{"compound": "B20 PdAl", "method": "r²SCAN", "atomic volume [A^3/atom]": 14.4}